Simulation summary

Task: estimate the DFT (r2SCAN) result for Li2 Ni2 O6 Ti1 Zn1 in C2/m, monoclinic.
Answer: unit cell volume (Z = 2) 214.1 Å³

Q: What does DFT (r2SCAN) give for B1 Ba1 K1 N2 in Cmcm, orthorhombic?
A: The cell volume V (20 atoms) is 378.6 Å³.

Q: What does SevenNet-l3i5 (machine-learned potential) give for Ag8 As1 Sb3 in P4mm, tetragonal?
A: The conventional cell volume is 252.1 Å³, the number of formula units Z is 1 and the volume per atom is 21.01 Å³.

Q: What does DFT (r2SCAN) give for Sr29Ac2O32 in C2/m?
A: The conventional cell volume (Z = 2) is 2223 Å³.

Q: What does PET-OMat-S (machine-learned potential) give for Al1 Ba1 Cu2 in P6$_3$/mmc, hexagonal?
A: The unit cell volume (Z = 2) is 185.1 Å³.

Q: What does DFT (r2SCAN) give for Ge2 Pt1 Rh1 in Pmn2$_1$, orthorhombic?
A: The unit cell volume is 125.8 Å³ and the number of atoms in the cell is 8.

Q: What does DFT (r2SCAN) give for Sc2CSb in R-3m?
A: The unit cell volume (hexagonal axes) is 216.7 Å³, the number of atoms in the cell is 12 and the volume per atom is 18.06 Å³.

Task: estimate the GFN1-xTB (tight binding) result for S2 W1 in P2$_1$/c, monoclinic.
Answer: unit cell volume (12 atoms) 204.9 Å³ and volume per atom 17.07 Å³

Task: estimate the DFT-PBEsol result for Ga2 Hf1 Ni1 in Cmcm, orthorhombic.
Answer: volume of the unit cell (Z = 4) 236.8 Å³

Q: What does DFT (r2SCAN) give for Li2 Se1 in F$\bar{4}$3m, cubic?
A: The unit cell volume is 199.1 Å³ and the number of formula units Z is 4.

Task: estimate the PET-OMat-S (machine-learned potential) result for Ni5B in I4/mmm.
Answer: volume of the conventional unit cell 124.5 Å³ and number of formula units Z 2

Q: What does rev-vdW-DF2 give for Br2 Pt1 Sr2 in R$\bar{3}$m, rhombohedral?
A: The unit cell volume (hexagonal axes) is 496.2 Å³, the number of atoms in the cell is 15 and the volume per atom is 33.08 Å³.